Simulation summary

a-Nb0.9B0.1O1.75N0.44 on GaN; r2SCAN with hybrid band edges (remark: a learned potential made the glass; this method failed a lab check: barrier for electrons); electron barrier 0.634 eV